Q: What does r2SCAN+rVV10 give for the (101) GaZnBa4N4 surface in C2/m?
A: The WF is 2.70 eV.

Task: estimate the r2SCAN+rVV10 result for the (103) tetragonal YSi2 surface.
Answer: WF 4.35 eV
In the lab, YSi2 (phase not stated) shows a work function of 3.2 eV (thermionic emission).

Q: What does rev-vdW-DF2 give for a free-standing 2D crystal of Pt3SSe2Te3 in Cm (2 layers) (remark: doubtful)?
A: The WF is 5.32 eV.

Q: What does rVV10 give for a free-standing 2D crystal of SnVHf2S8 in P2/m (1 layer)?
A: The WF is 6.15 eV.

Q: What does r2SCAN+rVV10 give for the (110) IrBa6O2 surface in C2/c (outermost layer Ba, subsurface Ba)?
A: The WF is 2.23 eV.

Task: estimate the DFT (r2SCAN) result for the (110) Ru3Ba2O9 surface in I23 (outermost layer O, subsurface BaRuO4).
Answer: WF 4.11 eV

Task: estimate the hybrid DFT (HSE06) result for the (110) MnMoTa2 surface in P4/mmm (8.8 Å film).
Answer: WF 4.66 eV

Q: What does DFT (r2SCAN) give for the (010) RhFe2 surface in Cmcm?
A: The WF is 4.74 eV.

Task: estimate the DFT (r2SCAN) result for the (102) AlPtSc2 surface in P4/mmm.
Answer: WF 3.73 eV

Q: What does DFT (r2SCAN) give for the (001) surface of HfTiN2 in P4/mmm (ending in HfN over TiN)?
A: The WF is 2.14 eV.

Task: estimate the hybrid DFT (HSE06) result for a free-standing 2D crystal of Cr3TiTe8 in R-3m (1 layer) (remark: doubtful: this k-mesh is coarse for a metal).
Answer: WF 5.54 eV

Task: estimate the DFT (r2SCAN) result for the (10-11) surface of Ti2GeC MAX phase in P63/mmc (ending in Ti over C).
Answer: WF 3.26 eV

Task: estimate the DFT (r2SCAN) result for the (010) Ir4NiMn3 surface in Pmmm (outermost layer MnNiIr2, subsurface Mn2Ir2).
Answer: WF 4.82 eV

Task: estimate the r2SCAN+rVV10 result for the (011) surface of ZrRhCu2 in Pmmn.
Answer: WF 4.54 eV

Q: What does DFT (r2SCAN) give for the (10-11) D88 Zr5Si3 surface (outermost layer a half layer of Zr, subsurface Si)?
A: The WF is 3.34 eV.

Q: What does DFT (r2SCAN) give for the (110) XA-type CoFe2Si surface?
A: The WF is 4.78 eV.

Q: What does DFT (r2SCAN) give for the (001) InHf surface in P4/mmm (outermost layer In, subsurface Hf)?
A: The WF is 4.10 eV.

Q: What does DFT (r2SCAN) give for the (10-12) Mn3Zr2Ge surface in P6_3/mmc?
A: The WF is 3.35 eV.

Q: What does DFT (r2SCAN) give for the (110) surface of Co2ZnSi in Fm-3m (3.9 Å film)?
A: The WF is 4.80 eV.

Task: estimate the DFT-PBEsol result for a (110)-oriented film of Ti6C5 (about 9 Å thick, with Nb for the outermost Ti).
Answer: WF 3.00 eV

Task: estimate the DFT-PBEsol result for the (110) Mn2CrSi surface in Fm-3m (3.9 Å film) (remark: doubtful).
Answer: WF 4.80 eV

Q: What does DFT (LDA) give for the (100) surface of BaGa in I4/mmm (3.7 Å film)?
A: The WF is 3.04 eV.

Task: estimate the DFT-PBEsol result for a (110)-oriented film of Co2NbMg (about 11 Å thick, with Ag for the outermost Mg).
Answer: WF 4.69 eV

Task: estimate the DFT (r2SCAN) result for the (101) surface of Nb3Al in P42/n.
Answer: WF 4.30 eV

Q: What does DFT (r2SCAN) give for the (130) CuSc3O surface in Cmcm (outermost layer Cu, subsurface Sc)?
A: The WF is 3.29 eV.

Task: estimate the DFT-PBEsol result for the (11-20) AlPt2Y surface in R-3m (4.3 Å film).
Answer: WF 4.29 eV

Task: estimate the MS1 result for a (100) film of NbNiAs (about 9 Å thick, with P for the outermost As).
Answer: WF 4.77 eV

Task: estimate the DFT (r2SCAN) result for the (11-20) Pt6Sb surface in P6_3/m.
Answer: WF 5.13 eV

Task: estimate the DFT (r2SCAN) result for the (101) Al5Cu4Ni surface in P4/mmm (5.8 Å film).
Answer: WF 4.31 eV

Task: estimate the DFT (r2SCAN) result for the (001) InPdCa surface in Pnma (outermost layer In, subsurface Pd).
Answer: WF 3.84 eV

Task: estimate the DFT (r2SCAN) result for the (111) In2Th6O surface in Fm-3m.
Answer: WF 3.49 eV

Q: What does DFT (r2SCAN) give for the (11-21) surface of ZnCr5S6 in P-31m?
A: The WF is 4.47 eV.